Computed values

Within MS-B86bl, Ga<sub>5</sub>As<sub>4</sub>Sb (R-3m, rhombohedral) (on the lattice of In5As4Sb) (remark: doubtful) is found to have a N(E) within ~0.2 eV of E<sub>F</sub> of 0.426 states/eV per atom. Within r²SCAN+U+rVV10, Rb3W2Cl9 (P63/mmc) is found to have a largest local spin moment inside an integration sphere of 1.76 μB and a min E(other magnetic orders) − min E(altermagnetic orders) of -3.4 meV per magnetic atom. Within r²SCAN+rVV10 with HSE06 band edges, TiO<sub>2</sub>(101) [I4<sub>1</sub>/amd] on a Ta<sub>3</sub>N<sub>5</sub>(001) substrate, coincidence cell 2 is found to have a valence band offset of TiO<sub>2</sub> with respect to Ta<sub>3</sub>N<sub>5</sub> of -2.19 eV and a conduction band offset of TiO<sub>2</sub> with respect to Ta<sub>3</sub>N<sub>5</sub> of -0.834 eV. Within r²SCAN+U, PdCrF<sub>6</sub> (P-1, triclinic) is found to have an elastic tensor component C<sub>45</sub> of -5.5 GPa, an elastic tensor component C<sub>46</sub> of 8.5 GPa and an elastic tensor component C<sub>56</sub> of 22.4 GPa.